First-principles data

[r²SCAN] TaMn2Ga5 (I4/mmm): saturation magnetisation μ_0M_s = 0.60 T, spin polarization P at the Fermi energy = -5 %
[r²SCAN] La2Ti2O7 (C2/m): highest longitudinal-optic (LO) polar mode frequency = 901 cm-1
[r²SCAN] K2Ag2ThS4 (C2/m): static dielectric constant κ = 12
[HSE06+SOC] CaAg4F6 (P1), n-type carriers: largest ratio of power factor to scattering time at 300 K = 3.1 ×10¹⁰ W/(m K² s), largest ratio of power factor to scattering time at 600 K = 8.7 ×10¹⁰ W/(m K² s), largest ratio of power factor to scattering time at 900 K = 16 ×10¹⁰ W/(m K² s)
[r²SCAN] NbO2 (niobium dioxide) (C2), calculated at 600 K: median mean free path of heat carriers = 10 nm, median speed of heat-carrying phonons = 3.0 km s⁻¹, median lifetime of the phonons responsible for heat conduction = 3.2 ps
[r²SCAN] Cu4P2O9 (Pnma), in the Ni4P2O9 lattice (remark: without LO-TO splitting): highest phonon wavenumber at q = 0 (without LO–TO splitting) = 1150 cm-1
[r2SCAN+rVV10] cubic Mg2Si(110)/hexagonal CrSi2(10-10) junction: d_min (film–substrate) = 2.25 Å
[PET-OMAD-S (machine-learned potential)] SrRhSn (P4/nmm): G_Hill = 24.34 GPa, Young's modulus E in the Hill approximation = 62.34 GPa, c11 = 90.66 GPa, c12 = 25.97 GPa, c13 = 33.45 GPa, c33 = 63.20 GPa
[r²SCAN] IrPdAl2 (P4/mmm): maximum ρλ over the transport axes = 16.4 ×10⁻¹⁶ Ω m²
[r2SCAN+U] CaMoO3 (P-1): B_0 = 176 GPa
[r²SCAN] MgZnSeS (P3m1): largest linear electro-optic coefficient = 1.60 pm/V, largest EO figure of merit n³r = 17.8 pm/V, highest n³r normalized by the relative permittivity in the field direction = 2.29 pm/V
[r2SCAN+rVV10] melt-quenched amorphous Si0.62Ca0.38O1.14N0.32 (remark: a learned potential made the glass; this method failed its lab check; its conductivities tend to be low): Allen-Feldman thermal conductivity at 300 K = 0.872 W m⁻¹ K⁻¹, coefficient of thermal diffusivity at 300 K = 0.439 mm²/s
[r2SCAN+rVV10] ordered CdTe0.5Se0.5 (I-42d), calculated at 300 K: median mean free path of heat carriers = 160 nm, median speed of heat-carrying phonons = 1.7 km s⁻¹, median lifetime of the phonons responsible for heat conduction = 100 ps
[HSE06] CdTe (F-43m), Cu migration by the interstitial mechanism, zinc-blende, charge +1: migration barrier for 3D percolation = 0.43 eV
[r²SCAN] SnAs2 (Pnnm): B_0 = 58 GPa
[r²SCAN] SrFePdAl5 (Imm2): E_f = -0.4 eV atom⁻¹
[r2SCAN+rVV10] Cr2Se2ClI (Pmm2), +3% biaxial strain in the (001) plane: V/N = 25 Å3/atom
[r2SCAN+rVV10] InCrSe3 (Cmc21): electron effective mass parallel to the layers = 8.0 m_0, DOS effective mass m_d* of the conduction band = 9.2 m_0, N_c at 300 K = 7e+20 per cm³, energy distance to the next-lowest conduction band with the same spin orientation = 0.19 eV, hole mass = 0.57 m_0, in-plane hole effective mass m*_h,∥ = 1.1 m_0
[TM] TlInSeCl6 (I-4) (remark: doubtful): directional harmonic mean hole mass ⟨1/m_h*⟩⁻¹ = 5.468 m_0
[r²SCAN] NaCaLaH6 (P3), calculated at 300 K: median mean free path of heat carriers = 6.2 nm, median speed of heat-carrying phonons = 2.4 km s⁻¹, median lifetime of the phonons responsible for heat conduction = 2.2 ps
[LDA] Sn3Ge4S3Se4 (R3m): E_f = -0.4 eV atom⁻¹
[r2SCAN+U] LiVF3 (R3c): ⟨V_Bader⟩(Li) = 3.0 Å³, ⟨V_Bader⟩(V) = 10.3 Å³, ⟨V_Bader⟩(F) = 13.7 Å³
[r2SCAN+rVV10] ZnMnCr4Te8 (F-43m): minimum Zn–Te interatomic distance = 2.65 Å, minimum Mn–Te interatomic distance = 2.67 Å, minimum Cr–Te interatomic distance = 2.74 Å
[r2SCAN+SOC] Ni6PdPt5 (Immm): spin-only magnetisation = 0.57 T